Q: What does DFT-LDA give for the gallium aluminum arsenide Ga3AlAs4 [P3m1]?
A: The unit cell volume is 177.9 Å³, the number of formula units Z is 1 and the volume per atom is 22.23 Å³.

Q: What does MACE-MPA-0 (machine-learned potential) give for Ga2B6N5P3 [P3m1]?
A: The unit cell volume (Z = 1) is 152.3 Å³.

Task: estimate the GGA-PBE result for wolframite-type indium orthotantalate.
Answer: unit cell volume (Z = 2) 150.2 Å³

Task: estimate the CHGNet 0.3.0 (machine-learned potential) result for L12 Mn3Ge [Pm-3m].
Answer: unit cell volume 48.72 Å³ and number of atoms in the cell 4